Computed values

Compound  Symmetry  Functional  Quadrupole coupling size (Sc) [MHz]  Highest NQR line (Sc) [MHz]  Field gradient Vzz (Ge) [×10²¹ V/m²]  Field gradient's asymmetry (Ge)  Quadrupole coupling size (Ge) [MHz]  Highest NQR line (Ge) [MHz]
triclinic Cl₈Ge₂KSc  No. 2  r²SCAN+rVV10  21.5  4.61  -14.5  0.20  68.7  11.4